We ran DFT-r2SCAN on BIr in P63/mmc, hexagonal and found that its second-order elastic constant C11 is 552 GPa, its second-order elastic constant C12 is 249 GPa, its second-order elastic constant C13 is 278 GPa, its second-order elastic constant C33 is 364 GPa and its second-order elastic constant C44 is 177 GPa. We ran r2SCAN+rVV10 on C26H14Cl2N2O4 in P-1, triclinic and found that its second-order elastic constant C24 is 3.4 GPa, its second-order elastic constant C25 is -0.8 GPa, its second-order elastic constant C26 is -1.3 GPa, its second-order elastic constant C34 is 44.3 GPa, its second-order elastic constant C35 is 19.1 GPa and its second-order elastic constant C36 is 2.3 GPa. We ran DFT-r2SCAN on Ag2PdZn9 in P-1, triclinic and found that its second-order elastic constant C44 is 34.5 GPa, its second-order elastic constant C55 is 45.1 GPa, its second-order elastic constant C66 is 40.7 GPa, its second-order elastic constant C14 is 1.4 GPa, its second-order elastic constant C15 is -6.3 GPa and its second-order elastic constant C16 is 2.5 GPa. When (C10H6)(C8H4N2) in P-1, triclinic is calculated with r2SCAN+rVV10, the second-order elastic constant C44 is 16.6 GPa, the second-order elastic constant C55 is 9.1 GPa, the second-order elastic constant C66 is 10.8 GPa, the second-order elastic constant C14 is -3.7 GPa, the second-order elastic constant C15 is 3.2 GPa and the second-order elastic constant C16 is -1.4 GPa. When CuGeNO in Pmc21, orthorhombic is calculated with DFT-r2SCAN, the second-order elastic constant C11 is 247 GPa, the second-order elastic constant C12 is 56.8 GPa, the second-order elastic constant C13 is 18.2 GPa, the second-order elastic constant C22 is 154 GPa, the second-order elastic constant C23 is 58.6 GPa and the second-order elastic constant C33 is 95.8 GPa. When Na2Au in I4/mcm is calculated with DFT-r2SCAN, the second-order elastic constant C11 is 34.6 GPa, the second-order elastic constant C12 is 21.7 GPa, the second-order elastic constant C13 is 18.2 GPa, the second-order elastic constant C33 is 60.7 GPa, the second-order elastic constant C44 is 11.9 GPa and the second-order elastic constant C66 is 16.7 GPa. We ran DFT-r2SCAN on pyrochlore Dy2O7Ru2 and found that its second-order elastic constant C11 is 347 GPa, its second-order elastic constant C12 is 147 GPa and its second-order elastic constant C44 is 96.2 GPa. We ran DFT-r2SCAN on Co4Hf5Mn in P4/mmm, tetragonal and found that its second-order elastic constant C11 is 288 GPa, its second-order elastic constant C12 is 89.8 GPa, its second-order elastic constant C13 is 93.9 GPa, its second-order elastic constant C33 is 269 GPa, its second-order elastic constant C44 is 72.8 GPa and its second-order elastic constant C66 is 75.6 GPa. When BiLa3Sb2 in Immm, orthorhombic is calculated with r2SCAN+rVV10, the second-order elastic constant C44 is 20.7 GPa, the second-order elastic constant C55 is 60.7 GPa and the second-order elastic constant C66 is 20.8 GPa. We ran DFT-r2SCAN on InNiRhZn in Pmmm, orthorhombic and found that its second-order elastic constant C44 is 69.1 GPa, its second-order elastic constant C55 is 105 GPa and its second-order elastic constant C66 is 104 GPa. When chalcopyrite CuGaTe2 in I-42d is calculated with r2SCAN+rVV10, the second-order elastic constant C11 is 81.9 GPa, the second-order elastic constant C12 is 45.6 GPa, the second-order elastic constant C13 is 45.6 GPa, the second-order elastic constant C33 is 81.5 GPa, the second-order elastic constant C44 is 38.0 GPa and the second-order elastic constant C66 is 38.4 GPa. When AuMg2Rh in Fm-3m, cubic is calculated with DFT-r2SCAN (remark: elastically unstable), the second-order elastic constant C11 is 63.6 GPa, the second-order elastic constant C12 is 138 GPa and the second-order elastic constant C44 is 74.7 GPa. We ran r2SCAN+rVV10 on ScSe3Y in C2/m, monoclinic and found that its second-order elastic constant C44 is 37.2 GPa, its second-order elastic constant C55 is 32.7 GPa, its second-order elastic constant C66 is 32.2 GPa, its second-order elastic constant C15 is -2.3 GPa, its second-order elastic constant C25 is 6.7 GPa and its second-order elastic constant C35 is 1.5 GPa. When CH3O3PSn in P21/c, monoclinic is calculated with r2SCAN+rVV10, the second-order elastic constant C11 is 52.2 GPa, the second-order elastic constant C12 is 7.6 GPa, the second-order elastic constant C13 is 17.6 GPa, the second-order elastic constant C22 is 23.0 GPa, the second-order elastic constant C23 is 10.0 GPa and the second-order elastic constant C33 is 31.8 GPa. When ThCoGa4 in Cmcm is calculated with DFT-r2SCAN, the second-order elastic constant C11 is 193 GPa, the second-order elastic constant C12 is 55.3 GPa, the second-order elastic constant C13 is 96.1 GPa, the second-order elastic constant C22 is 187 GPa, the second-order elastic constant C23 is 62.9 GPa and the second-order elastic constant C33 is 174 GPa. When BaPt3P2 in C2/m is calculated with DFT-r2SCAN, the second-order elastic constant C44 is 63.1 GPa, the second-order elastic constant C55 is 58.4 GPa, the second-order elastic constant C66 is 17.5 GPa, the second-order elastic constant C15 is 37.2 GPa, the second-order elastic constant C25 is -20.9 GPa and the second-order elastic constant C35 is -32.2 GPa. We ran DFT-r2SCAN on Ca2O8Pd3 in C2/m, monoclinic and found that its second-order elastic constant C11 is 182 GPa, its second-order elastic constant C12 is 82.6 GPa, its second-order elastic constant C13 is 93.3 GPa, its second-order elastic constant C22 is 220 GPa, its second-order elastic constant C23 is 104 GPa and its second-order elastic constant C33 is 206 GPa. When La2CuAl6Si4 in R-3m is calculated with DFT-r2SCAN, the second-order elastic constant C11 is 161 GPa, the second-order elastic constant C12 is 43.1 GPa, the second-order elastic constant C13 is 49.3 GPa, the second-order elastic constant C33 is 156 GPa, the second-order elastic constant C44 is 52.6 GPa and the second-order elastic constant C14 is 14.2 GPa. When LiN3 in C2/m, monoclinic is calculated with DFT-r2SCAN, the second-order elastic constant C44 is 3.3 GPa, the second-order elastic constant C55 is 24.7 GPa, the second-order elastic constant C66 is 21.7 GPa, the second-order elastic constant C15 is 10.3 GPa, the second-order elastic constant C25 is 2.6 GPa and the second-order elastic constant C35 is 29.0 GPa. When Al3PtTa2 in R-3m, rhombohedral is calculated with DFT-r2SCAN, the second-order elastic constant C11 is 342 GPa, the second-order elastic constant C12 is 97.3 GPa, the second-order elastic constant C13 is 118 GPa, the second-order elastic constant C33 is 407 GPa, the second-order elastic constant C44 is 129 GPa and the second-order elastic constant C14 is -1.4 GPa. When CeCs2O3 in Cmc21, orthorhombic is calculated with DFT-r2SCAN, the second-order elastic constant C11 is 61.0 GPa, the second-order elastic constant C12 is 28.6 GPa, the second-order elastic constant C13 is 13.2 GPa, the second-order elastic constant C22 is 50.8 GPa, the second-order elastic constant C23 is 27.5 GPa and the second-order elastic constant C33 is 85.9 GPa. We ran r2SCAN+rVV10 on C28H32O4S2 in P-1 and found that its second-order elastic constant C45 is -3.1 GPa, its second-order elastic constant C46 is -4.4 GPa and its second-order elastic constant C56 is 3.8 GPa. We ran DFT-r2SCAN on Cu2HgSiS4 in I-42m and found that its second-order elastic constant C11 is 109 GPa, its second-order elastic constant C12 is 70.9 GPa, its second-order elastic constant C13 is 66.9 GPa, its second-order elastic constant C33 is 100 GPa, its second-order elastic constant C44 is 39.5 GPa and its second-order elastic constant C66 is 46.5 GPa. When CoFeTa4 in I422, tetragonal is calculated with DFT-r2SCAN, the second-order elastic constant C11 is 301 GPa, the second-order elastic constant C12 is 147 GPa, the second-order elastic constant C13 is 172 GPa, the second-order elastic constant C33 is 353 GPa, the second-order elastic constant C44 is 68.6 GPa and the second-order elastic constant C66 is 70.8 GPa.